Computed values

Calculations on α-alane (AlH3) with GGA-PBEsol yield a unit cell volume (hexagonal axes) of 191.6 Å³ and a number of atoms in the cell of 24.

Calculations on Bi2O2S (P-3m1) with GGA-PBE yield a unit-cell volume of 94.43 Å³ and a number of atoms in the cell of 5.

Calculations on Hf3TlS6 (#164) with r2SCAN+rVV10 yield a cell volume (Z = 1) of 226.4 Å³.

Calculations on cubic indium(III) nitride with PET-OMAD-S+D3(BJ) (machine-learned potential) yield a unit cell volume (Z = 4) of 121.9 Å³.

With PET-OMat-S+D3(BJ) (machine-learned potential), we obtain for AlGaAs2 (#115) a unit cell volume of 182.8 Å³ and a number of formula units Z of 2.

Calculations on AlGa3PSb3 (#160) with MACE-MPA-0 (machine-learned potential) yield a cell volume V (hexagonal axes, 24 atoms) of 659.7 Å³ and a volume per atom of 27.49 Å³.

Calculations on In3AlP2As2 (Amm2) with optPBE-vdW yield a cell volume V of 426.9 Å³, a number of formula units Z of 2 and a volume per atom of 26.68 Å³.

Calculations on ThCs2Br6 (#225) with GGA-PBEsol yield a unit-cell volume (36 atoms) of 1379 Å³.